Simulation summary

- TaSnNF₄ in P4: r2SCAN enthalpy of formation -2.32 eV atom⁻¹
- Tl2O in R-3m: r2SCAN enthalpy of formation -0.67 eV atom⁻¹; vs measured: formation enthalpy -178 kJ/mol, or -0.615 eV/atom (hexagonal, 298 K)
- IrSrSi in P2₁3: r2SCAN enthalpy of formation -0.79 eV atom⁻¹
- ThSiS in I4/mmm: r2SCAN enthalpy of formation -1.50 eV atom⁻¹
- VTa₃C₄ in Cmmm: PBEsol enthalpy of formation -0.62 eV atom⁻¹
- Heusler Cu2TiIn in Fm-3m: r2SCAN enthalpy of formation -0.16 eV atom⁻¹
- RbHg2F6 in P4/m: r2SCAN enthalpy of formation -1.79 eV atom⁻¹
- Cu₂CaSr in Amm2: r2SCAN enthalpy of formation -0.06 eV atom⁻¹
- V₂NaKO₆ in C2/c: r2SCAN+U enthalpy of formation -2.42 eV atom⁻¹
- Bi₃Ac₄Po in I4/mmm: r2SCAN+rVV10 enthalpy of formation -1.36 eV atom⁻¹
- Rb2TlScI6 in Fm-3m: HSEsol enthalpy of formation -1.32 eV atom⁻¹
- Mg₅Pu₇B₆ in P31m: PBE enthalpy of formation -0.19 eV atom⁻¹
- CuNd₂RbS₄ in Cmcm: r2SCAN enthalpy of formation -1.90 eV atom⁻¹
- LuRbO₂ in R3̄m: r2SCAN enthalpy of formation -2.94 eV atom⁻¹
- NaPaAs₂O₈ in C2/m: r2SCAN enthalpy of formation -2.15 eV atom⁻¹
- Al₆Sc₂La in I4₁/amd: PBE enthalpy of formation -0.44 eV atom⁻¹